First-principles data

Formula	Symmetry	Theory	DFT (RPBE) adsorption energy for N* [eV]
(001)-oriented FeCo4Ga3 surface	P4/mmm	RPBE	0.75